Simulation summary

Q: What does DFT (PBEsol) give for Mo5MgS8 (F-43m)?
A: The volume of the conventional unit cell is 1013 Å³, the number of formula units Z is 4 and the volume per atom is 18.10 Å³.

Task: estimate the r2SCAN meta-GGA result for KCl3·2H2O (P-1).
Answer: volume of the conventional unit cell 163.7 Å³ and number of formula units Z 1

Task: estimate the r²SCAN+U result for RuNiBa3SbO9 (P-3m1).
Answer: volume of the conventional unit cell 417.6 Å³ and number of formula units Z 2

Q: What does r2SCAN meta-GGA give for bismuth oxytelluride (Bi2O2Te) (I4/mmm)?
A: The volume of the conventional unit cell (Z = 2) is 203.9 Å³ and the volume per atom is 20.39 Å³.

Q: What does DFT (PBEsol) give for ScHf3Zr2 (P-62m)?
A: The volume of the conventional unit cell is 132.1 Å³ and the number of formula units Z is 1.

Q: What does PBE+D3 give for strontianite (strontium carbonate)?
A: The volume of the conventional unit cell is 267.4 Å³ and the number of formula units Z is 4.

Q: What does DFT-LDA give for In2Zn3S6 (P3m1)?
A: The volume of the conventional unit cell (11 atoms) is 224.6 Å³.

Task: estimate the HSE06 hybrid DFT result for CuLiSr2P2 (Pmm2).
Answer: volume of the conventional unit cell 259.5 Å³ and number of formula units Z 2

Q: What does SevenNet-l3i5 (machine-learned potential) give for SnSrI2 (P-3m1)?
A: The volume of the conventional unit cell (Z = 1) is 191.5 Å³.

Q: What does EAM (force field) give for Al4CoFe3 (P4/mmm)?
A: The volume of the conventional unit cell (8 atoms) is 106.4 Å³.

Q: What does r2SCAN meta-GGA give for TiCdNa2O4 (I-4)?
A: The volume of the conventional unit cell (Z = 2) is 239.6 Å³.

Task: estimate the r²SCAN+U+rVV10 result for TiVBr4F2 (P2/c).
Answer: volume of the conventional unit cell (Z = 2) 367.7 Å³

Q: What does DFT (PBEsol) give for Ag3FrS2 (P-3m1)?
A: The volume of the conventional unit cell (6 atoms) is 186.6 Å³.

Q: What does r2SCAN meta-GGA give for chalcopyrite lithium gallium telluride?
A: The volume of the conventional unit cell (16 atoms) is 480.8 Å³.

Task: estimate the MS2 result for braunite (Mn7SiO12).
Answer: volume of the conventional unit cell (Z = 8) 1653 Å³

Q: What does r2SCAN meta-GGA give for TiTaCoSi2 (I-4m2) (remark: doubtful)?
A: The volume of the conventional unit cell (Z = 2) is 152.0 Å³ and the volume per atom is 15.20 Å³.

Q: What does HSE06 hybrid DFT give for ZrVW (P4/nmm)?
A: The volume of the conventional unit cell is 102.7 Å³ and the number of formula units Z is 2.

Task: estimate the PET-OMAD-S (machine-learned potential) result for AgScTe2 (P-3m1).
Answer: volume of the conventional unit cell 100.5 Å³, number of atoms in the cell 4 and volume per atom 25.12 Å³

Q: What does r²SCAN+rVV10 give for AgCaSr2N (P4/mmm)?
A: The volume of the conventional unit cell (5 atoms) is 131.3 Å³ and the volume per atom is 26.27 Å³.

Task: estimate the r2SCAN meta-GGA result for Sr2Bi2ZnTi3O12 (Cm).
Answer: volume of the conventional unit cell 536.4 Å³, number of atoms in the cell 40 and volume per atom 13.41 Å³

Q: What does HSE06 hybrid DFT give for KBF4 (P-43m)?
A: The volume of the conventional unit cell (6 atoms) is 98.34 Å³ and the volume per atom is 16.39 Å³.

Task: estimate the PW91 result for B2 TiRu (Pm-3m).
Answer: volume of the conventional unit cell (Z = 1) 29.25 Å³ and volume per atom 14.63 Å³

Task: estimate the PET-MAD-S 1.6 (machine-learned potential) result for 15R-zinc sulphide.
Answer: volume of the conventional unit cell (hexagonal axes) 587.9 Å³, number of formula units Z 15 and volume per atom 19.60 Å³

Q: What does vdW-DF-cx give for Mo3SnS7Se (P3m1)?
A: The volume of the conventional unit cell is 228.9 Å³ and the number of formula units Z is 1.